First-principles data

NiZn3O4 in Pm-3m, no. 221 was studied in PBE, where its ρ equals 6.68 g/cm³, its ΔE vs. competing phases equals 173 meV/atom and its cohesive energy equals 3.68 eV atom⁻¹.